Simulation summary

monoclinic Na3SnSi3O9F (C2/m) by r2SCAN => bulk modulus K 73 GPa
tetragonal TiNbGa2 (P4/mmm) by r2SCAN => bulk modulus K 144 GPa
RbAuPo (Pmma) by r2SCAN+rVV10 => bulk modulus K 19 GPa
tetragonal SrGa3Al (I4mm) by r2SCAN => bulk modulus K 58 GPa